Simulation summary

DFT-PBEsol run on BaSr2Cd2O5 in C2/m finished: cell volume (Z = 2) = 315.9 Å³, volume per atom = 15.79 Å³
DFT-r2SCAN run on graphitic ZnO finished: cell volume (4 atoms) = 45.60 Å³
DFT-r2SCAN run on Ti3Bi in P63/mmc finished: cell volume = 148.1 Å³, number of atoms in the cell = 8, volume per atom = 18.52 Å³
DFT-PBEsol run on perovskite-type CeRh3B finished: cell volume = 72.92 Å³, number of atoms in the cell = 5, volume per atom = 14.58 Å³
DFT-r2SCAN run on Zn3MoO6 in Pnma finished: cell volume = 968.0 Å³, number of formula units Z = 8
DFT-r2SCAN run on Rb2BaMgF6 in P21/c finished: cell volume (20 atoms) = 358.6 Å³
DFT (LDA) run on La3In in P63/mmc finished: cell volume (Z = 2) = 237.4 Å³
r2SCAN+rVV10 run on BaSbO2I in P4/nmm finished: cell volume (10 atoms) = 236.1 Å³, volume per atom = 23.61 Å³
r2SCAN+rVV10 run on Hf3ZrN4 in Pmmm finished: cell volume = 93.04 Å³, number of formula units Z = 1
PET-OMat-S (machine-learned potential) run on La2CoAg in P21/m (remark: doubtful: it relaxed to a cell whose proportions differ from the given one's by over 8%) finished: cell volume (Z = 2) = 206.3 Å³
DFT-r2SCAN run on Mg5Se4Te in R3m finished: cell volume (hexagonal axes) = 830.5 Å³, number of formula units Z = 3
vdW-DF3-opt1 run on MoRh2Cu in I4/mmm finished: cell volume = 108.3 Å³, number of atoms in the cell = 8
r2SCAN+rVV10 run on Ti2Au2AlGa in P-4m2 finished: cell volume = 110.4 Å³, number of atoms in the cell = 6
DFT-PBEsol run on TiSiO4 in P2 finished: cell volume (Z = 3) = 286.8 Å³
DFT-PBEsol run on TiTa in P-3m1 finished: cell volume (Z = 2) = 69.53 Å³, volume per atom = 17.38 Å³
DFT-r2SCAN run on KRbCl2F2 in Cmcm finished: cell volume (24 atoms) = 561.5 Å³
DFT-PBEsol run on Ca3FeCu2O6 in C2/m finished: cell volume = 277.3 Å³, number of formula units Z = 2
DFT-r2SCAN run on Mo2PtNi in Pmmm finished: cell volume (4 atoms) = 56.47 Å³, volume per atom = 14.12 Å³
DFT-r2SCAN run on VNi7 in Fm-3m (remark: doubtful) finished: cell volume = 343.0 Å³, number of atoms in the cell = 32
DFT-r2SCAN run on Li3Ir2Si6 in P3m1 finished: cell volume (11 atoms) = 167.9 Å³, volume per atom = 15.26 Å³
DFT-r2SCAN run on V2WMo in P4/mmm finished: cell volume = 57.36 Å³, number of formula units Z = 1
r2SCAN+rVV10 run on HfMnIr2 in Fm-3m finished: cell volume (16 atoms) = 251.2 Å³
DFT-PBEsol run on Pb4CGe3 in Amm2 finished: cell volume = 448.8 Å³, number of formula units Z = 2, volume per atom = 28.05 Å³
DFT (LDA) run on Hf2Sn in I4/mcm finished: cell volume (Z = 4) = 251.2 Å³